Simulation summary

Compound & Symmetry & System & Functional & Remark & Calculated bandgap [eV] & experimental value \\
\hline
hexagonal intermetallic LaCu$_{3}$ & P6$_{3}$/mmc, no. 194 & - & DFT (PBEsol) & - & 0.00 & - \\
tetragonal magnesium zinc telluride MgZn$_{4}$Te$_{5}$ & I$\bar{4}$, no. 82 & - & DD-r2SCANH with spin-orbit coupling & - & 2.57 & - \\
β-K2SO4-type rubidium tetrabromozincate & - & - & HSE06 hybrid DFT & - & 4.96 & - \\
B5Al3PSb7 & Pmm2 & -0.8% uniaxial strain along [100] & WC & - & 0.00 & - \\
trigonal Ti$_{3}$S$_{4}$Te$_{2}$ & P3m1, no. 156 & in the Hf$_{3}$S$_{4}$Te$_{2}$ lattice & r2SCAN+D3(BJ) & - & 0.00 & - \\
orthorhombic Rb$_{2}$Al$_{2}$Si$_{3}$O$_{10}$ & Fdd2, no. 43 & - & HSE06 hybrid DFT & - & 6.52 & - \\
tetragonal K$_{2}$SCl$_{4}$IBr & I4, no. 79 & - & HSE06 hybrid DFT & - & 2.16 & - \\
monoclinic silicon diselenide & P2$_{1}$/c, no. 14 & - & HSE06 hybrid DFT & - & 3.09 & SiSe2 (phase not stated): band gap 2.4 eV \\
BaSrIrMg & R3m & -1.2% biaxial strain in the (0001) plane & r2SCAN meta-GGA & - & 0.00 & - \\
hexagonal strontium digallide & P6/mmm, no. 191 & in the LaGa$_{2}$ lattice & HSE06 hybrid DFT & - & 0.00 & - \\
ZrTa3C4 & C2/m & - & DFT (PBEsol) & - & 0.00 & - \\
Mo3WO12 & Cm & - & evGW@r2SCAN & - & 3.68 & - \\
rhombohedral carbonyl sulfide & R3m, no. 160 & at p = 2 GPa & QSGW & - & 8.62 & - \\
full-Heusler Ru$_{2}$TiSn & - & - & vdW-DF2 & - & 0.00 & - \\
L12 TaRh3 & Pm-3m & -2.4% uniaxial strain along [110] & HSE06 hybrid DFT & - & 0.00 & - \\
rhombohedral francium rhodium fluoride FrRhF$_{6}$ & R$\bar{3}$, no. 148 & - & r2SCAN meta-GGA & - & 0.40 & - \\
orthorhombic intermetallic Ru$_{3}$Cu & Pmm2, no. 25 & - & DFT-LDA & - & 0.00 & - \\
orthorhombic RbAuH$_{2}$I$_{4}$ & I222, no. 23 & - & HSE06 hybrid DFT & - & 3.25 & - \\
tetragonal zirconium tantalum silicide ZrTaSi (100) & P4/nmm, no. 129 & 7.6 Å thick layer & vdW-DF3-opt2 & - & 0.00 & - \\
hexagonal strontium copper arsenide Sr$_{2}$Cu$_{6}$As$_{3}$ & P$\bar{6}$2m, no. 189 & - & r2SCAN meta-GGA & - & 0.00 & - \\
Ta3Ru & P4/mmm & - & HISS & - & 0.00 & - \\
TiSn2Se6 & C2/m & - & r2SCAN+D3(BJ) & doubtful: the gap is so narrow that the bands may be crossed or inverted & 0.02 & - \\
tetragonal Li$_{2}$Ti$_{2}$CoIrSi$_{2}$ & P$\bar{4}$m2, no. 115 & - & HSE06 hybrid DFT & - & 1.75 & - \\
orthorhombic intermetallic AgPdSn & Pmc2$_{1}$, no. 26 & in the AgInSn lattice & HISS & - & 0.00 & - \\